Calculations on orthorhombic Sn$_{8}$TiPb$_{27}$Te$_{36}$ (Pmm2) with r2SCAN+rVV10 yield a total spin moment of 2.00 μB per formula unit. With r2SCAN+rVV10, we obtain for orthorhombic ZnSrGe$_{2}$ (Cmcm) a total spin moment of 0.00 μB per formula unit.